First-principles data

MgPd14Sn (P4/mmm, #123)
functional: r2SCAN meta-GGA
volume of the conventional unit cell: 243.7 Å³
number of atoms in the cell: 16

SnSi3 (P2/m, #10)
functional: GFN1-xTB (tight binding)
volume of the conventional unit cell: 192.0 Å³
number of atoms in the cell: 8

Gd2Ni2Si5Ge (Amm2, #38)
functional: PET-OMat-S (machine-learned potential)
volume of the conventional unit cell: 329.3 Å³
number of atoms in the cell: 20

K2Ca2BiAs (P4mm, #99)
functional: DFT (PBEsol)
volume of the conventional unit cell (6 atoms): 216.2 Å³

GeSi3C3Sn (Pm, #6)
functional: DFT (PBE)
volume of the conventional unit cell (16 atoms): 233.2 Å³

SrLa2Cu2O6 (I4/mmm, #139)
functional: r2SCAN meta-GGA
volume of the conventional unit cell (22 atoms): 293.7 Å³

Cs2IrO2Cl4 (I4/mmm)
functional: r²SCAN+rVV10
volume of the conventional unit cell (Z = 2): 485.5 Å³
volume per atom: 26.97 Å³

Ba4Zn3AgGe4 (I-42m)
functional: PET-OMat-S (machine-learned potential)
volume of the conventional unit cell (24 atoms): 663.2 Å³

La2Pd2SiGe3 (Amm2)
functional: DFT (PBEsol)
volume of the conventional unit cell: 323.4 Å³
number of formula units Z: 2

Zr2RuZn (P4/mmm, #123)
functional: AM05
volume of the conventional unit cell: 69.31 Å³
number of atoms in the cell: 4
volume per atom: 17.33 Å³

Mn2TeI2 (Cc)
functional: r2SCAN meta-GGA
volume of the conventional unit cell: 619.8 Å³
number of formula units Z: 4

Cs4Tc6S13 (C2/c, #15)
functional: r²SCAN+rVV10
volume of the conventional unit cell: 2278 Å³
number of formula units Z: 4
volume per atom: 24.76 Å³

TiAuGa2 (P4/mmm, #123)
functional: r2SCAN meta-GGA
volume of the conventional unit cell (4 atoms): 63.52 Å³
volume per atom: 15.88 Å³

rocksalt lanthanum monoselenide (Fm-3m, #225)
functional: r2SCAN meta-GGA
volume of the conventional unit cell (8 atoms): 227.5 Å³

Bi5SbTe6 (P3m1, #156)
functional: PBE+D3(BJ)
volume of the conventional unit cell (12 atoms): 398.7 Å³

Mg3Zn2O5 (C2/m, #12)
functional: PET-OMat-S (machine-learned potential)
volume of the conventional unit cell (20 atoms): 197.4 Å³

CrFeB8 (P2/m, #10)
functional: MACE-MPA-0 (machine-learned potential)
volume of the conventional unit cell (10 atoms): 72.93 Å³

Mo2GeSiAs2 (Cm)
functional: r2SCAN meta-GGA
volume of the conventional unit cell: 198.5 Å³
number of atoms in the cell: 12
volume per atom: 16.54 Å³

Y2ZrC2N (C2/m, #12)
functional: HSE06 hybrid DFT
volume of the conventional unit cell (24 atoms): 348.6 Å³

beta-dinickel diphosphate
functional: r²SCAN+U+rVV10
volume of the conventional unit cell (22 atoms): 229.2 Å³

stibiocolumbite (NbSbO4)
functional: PBE+D3
volume of the conventional unit cell (24 atoms): 326.9 Å³

Mg2CdZn3Te6 (P3m1)
functional: optB86b-vdW
volume of the conventional unit cell (Z = 1): 377.4 Å³
volume per atom: 31.45 Å³

Bi2OS2 (C2/m, #12)
functional: r²SCAN+D3(BJ)
volume of the conventional unit cell: 465.8 Å³
number of atoms in the cell: 20

Ti2Fe7 (Fmmm, #69)
functional: DFT (PBEsol)
volume of the conventional unit cell (36 atoms): 422.2 Å³